Simulation summary

Within PBEsol, 2H-Ag (+1% biaxial strain in the (11-20) plane) is found to have a lowest ω_opt(Γ) (< 0 if imaginary) of 63.08 cm⁻¹. Within SevenNet-0 (machine-learned potential), YScCu2Ga2 in P-3m1 (at 6 GPa) is found to have a lowest ω_opt(Γ) (< 0 if imaginary) of 86.11 cm⁻¹. Within PBEsol, rhombohedral InAsO2 in R-3m, no. 166 is found to have a lowest ω_opt(Γ) (< 0 if imaginary) of -46.50 cm⁻¹. SrCuTeF in P4/nmm (+2.4% uniaxial strain along [100]) was studied in PBEsol, where its lowest ω_opt(Γ) (< 0 if imaginary) equals -27.50 cm⁻¹. CuScSe2 in P3m1 was studied in PBEsol (remark: doubtful: it relaxed to a cell whose proportions differ from the given one's by over 8%), where its lowest ω_opt(Γ) (< 0 if imaginary) equals 86.24 cm⁻¹. Within r2SCAN, trigonal Mn2SrSb2 in P-3m1, no. 164 (+2% biaxial strain in the (0001) plane, other dimensions held) (remark: not the ground state; doubtful: it relaxed to a cell whose proportions differ from the given one's by over 8%) is found to have a lowest ω_opt(Γ) (< 0 if imaginary) of 59.33 cm⁻¹. Within AM05, rhombohedral Ga2AgLa in R-3m, no. 166 is found to have a lowest ω_opt(Γ) (< 0 if imaginary) of 92.66 cm⁻¹. Within r2SCAN, orthorhombic Ti2Ba3O7 in Fmm2, no. 42 (at 7.5 GPa) is found to have a lowest ω_opt(Γ) (< 0 if imaginary) of 62.16 cm⁻¹, an average high-frequency dielectric constant of 5.197 and a static refractive index n(0) averaged over directions of 2.280.